First-principles data

Compound; Functional; Remark; Result
a-Pb₇.₁Al₅.₆La₅.₆Te₁₉.₂O₆₂.₄; r2SCAN+rVV10; "a learned potential made the glass; this method failed its lab check; its conductivities tend to be low"; "Allen–Feldman thermal conductivity κAF at T = 100 K 0.272 W/mK; Allen–Feldman thermal conductivity κAF at T = 150 K 0.342 W/mK; Allen–Feldman thermal conductivity κAF at T = 200 K 0.391 W/mK; Allen–Feldman thermal conductivity κAF at T = 250 K 0.425 W/mK; Allen–Feldman thermal conductivity κAF at T = 400 K 0.479 W/mK; Allen–Feldman thermal conductivity κAF at T = 500 K 0.497 W/mK"
a-Zr₁₉.₇Al₁₁.₁Nb₃.₈O₆₅.₅; r2SCAN+rVV10; "a learned potential made the glass; this method failed its lab check; its conductivities tend to be low"; Allen–Feldman thermal conductivity κAF at T = 600 K 1.25 W/mK
a-Al₃₃.₅Hf₅.₄O₆₁.₁; r2SCAN+rVV10; "a learned potential made the glass; this method failed its lab check; its conductivities tend to be low"; Allen–Feldman thermal conductivity κAF at T = 600 K 1.55 W/mK
a-B:H (30 at.% H, ρ = 2.133 g/cm³); r2SCAN+rVV10; "a learned potential made the glass; the glass is under strong stress; the alloy has partly unmixed; this method failed its lab check; its conductivities tend to be low"; Allen–Feldman thermal conductivity κAF at T = 600 K 1.56 W/mK
a-La2O3-SiO2-HfO2-Ta2O5 (molar ratio 45.5:29.9:20.9:3.7); r2SCAN+rVV10; "a learned potential made the glass; this method failed its lab check; its conductivities tend to be low"; "Allen–Feldman thermal conductivity κAF at T = 100 K 0.375 W/mK; Allen–Feldman thermal conductivity κAF at T = 150 K 0.492 W/mK; Allen–Feldman thermal conductivity κAF at T = 200 K 0.571 W/mK; Allen–Feldman thermal conductivity κAF at T = 250 K 0.625 W/mK; Allen–Feldman thermal conductivity κAF at T = 400 K 0.707 W/mK; Allen–Feldman thermal conductivity κAF at T = 500 K 0.732 W/mK"
a-Hf₂₅.₁Sr₁₂.₄O₆₂.₅; r2SCAN+rVV10; "a learned potential made the glass; this method failed its lab check; its conductivities tend to be low"; Allen–Feldman thermal conductivity κAF at T = 600 K 0.811 W/mK
amorphous Si39La31Zr30 oxide; r2SCAN+rVV10; "a learned potential made the glass; this method failed its lab check; its conductivities tend to be low"; Allen–Feldman thermal conductivity κAF at T = 600 K 0.792 W/mK
amorphous germanium-antimony-tellurium-selenium (8 at.% Ge, 29 at.% Sb, 10 at.% Te and 53 at.% Se); r2SCAN+rVV10; "a learned potential made the glass; this method failed its lab check; its conductivities tend to be low"; "Allen–Feldman thermal conductivity κAF at T = 100 K 0.142 W/mK; Allen–Feldman thermal conductivity κAF at T = 150 K 0.149 W/mK; Allen–Feldman thermal conductivity κAF at T = 200 K 0.153 W/mK; Allen–Feldman thermal conductivity κAF at T = 250 K 0.154 W/mK; Allen–Feldman thermal conductivity κAF at T = 400 K 0.156 W/mK; Allen–Feldman thermal conductivity κAF at T = 500 K 0.156 W/mK"
amorphous In56Zn20Mg19Ga5 oxide; r2SCAN+rVV10; "a learned potential made the glass; this method failed its lab check; its conductivities tend to be low"; "Allen–Feldman thermal conductivity κAF at T = 100 K 0.430 W/mK; Allen–Feldman thermal conductivity κAF at T = 150 K 0.573 W/mK; Allen–Feldman thermal conductivity κAF at T = 200 K 0.672 W/mK; Allen–Feldman thermal conductivity κAF at T = 250 K 0.741 W/mK; Allen–Feldman thermal conductivity κAF at T = 400 K 0.843 W/mK; Allen–Feldman thermal conductivity κAF at T = 500 K 0.873 W/mK"
amorphous antimony-tellurium-selenium (10 at.% Sb, 21 at.% Te and 69 at.% Se); r2SCAN+rVV10; "a learned potential made the glass; this method failed its lab check; its conductivities tend to be low"; "Allen–Feldman thermal conductivity κAF at T = 100 K 0.131 W/mK; Allen–Feldman thermal conductivity κAF at T = 150 K 0.137 W/mK; Allen–Feldman thermal conductivity κAF at T = 200 K 0.139 W/mK; Allen–Feldman thermal conductivity κAF at T = 250 K 0.140 W/mK; Allen–Feldman thermal conductivity κAF at T = 400 K 0.141 W/mK; Allen–Feldman thermal conductivity κAF at T = 500 K 0.141 W/mK"
a-Si₁₉.₁Al₁₁B₃.₇Ba₂.₉O₆₃.₂; r2SCAN+rVV10; "a learned potential made the glass; this method failed its lab check; its conductivities tend to be low"; "Allen–Feldman thermal conductivity κAF at T = 100 K 0.409 W/mK; Allen–Feldman thermal conductivity κAF at T = 150 K 0.573 W/mK; Allen–Feldman thermal conductivity κAF at T = 200 K 0.690 W/mK; Allen–Feldman thermal conductivity κAF at T = 250 K 0.775 W/mK; Allen–Feldman thermal conductivity κAF at T = 400 K 0.923 W/mK; Allen–Feldman thermal conductivity κAF at T = 500 K 0.976 W/mK"
amorphous tin-antimony-selenium (7 at.% Sn, 55 at.% Sb and 38 at.% Se); r2SCAN+rVV10; "a learned potential made the glass; this method failed its lab check; its conductivities tend to be low"; "Allen–Feldman thermal conductivity κAF at T = 100 K 0.169 W/mK; Allen–Feldman thermal conductivity κAF at T = 150 K 0.178 W/mK; Allen–Feldman thermal conductivity κAF at T = 200 K 0.181 W/mK; Allen–Feldman thermal conductivity κAF at T = 250 K 0.183 W/mK; Allen–Feldman thermal conductivity κAF at T = 400 K 0.185 W/mK; Allen–Feldman thermal conductivity κAF at T = 500 K 0.185 W/mK"